First-principles data

With r2SCAN, we obtain for F2NaSe2 (#12) a mean distance from the Se site to its first shell of neighbours of 2.154 Å.